DFT results

PtAgGa6 (P-6m2) / HSE / cell volume V (8 atoms) 141.0 Å³
Ti$_{3}$NbPb$_{2}$C$_{2}$ (P3m1, #156) / r²SCAN / cell volume V (8 atoms) 126.2 Å³